Calculated properties

| crystal | space group | method | result |
|---|---|---|---|
| V2Si | I4/mcm, #140 | DFT (PBEsol) | conventional cell volume 155.1 Å³; number of atoms in the cell 12 |
| silver mercury iodide | P-42m, #111 | r2SCAN+rVV10 | conventional cell volume 256.5 Å³; number of formula units Z 1 |
| AgAlGe | F-43m, #216 | r2SCAN meta-GGA | conventional cell volume 232.0 Å³; number of formula units Z 4; volume per atom 19.34 Å³ |
| geikielite (magnesium titanate) | R-3, #148 | DFT (PBE) | conventional cell volume (hexagonal axes) 315.9 Å³; number of atoms in the cell 30 |